Computed values

La6InAl [P4/mmm] by DFT-r2SCAN -> net magnetic moment 1.10 μB per formula unit
Ta$_4$MnFe [P4/nmm, no. 129] by DFT-r2SCAN -> magnetic moment 0.00 μB/formula unit
Rb$_3$Cu$_8$Se$_6$ [C2/m, no. 12] by DFT-PBE -> total magnetic moment per formula unit 0.00 μB
Li$_2$MgGeTe$_4$ [Pmn2$_1$, no. 31] by DFT-r2SCAN -> total magnetic moment 0.00 μB/formula unit
FeNi$_2$Ge [Fm-3m, no. 225] by PBEsol+SOC (remark: other calculations of this phase find no net moment) -> total spin moment 3.14 μB per formula unit
Y$_2$Co$_2$In [Immm, no. 71] by DFT-r2SCAN (remark: the magnetic order is undecided) -> net moment per formula unit 1.99 μB
K2TiTeO6 [Fm-3m] by r²SCAN+rVV10 -> net moment 0.00 μB/formula unit
RbFeCl4 [R-3m] by r²SCAN+U+rVV10 -> net magnetic moment 0.00 μB per formula unit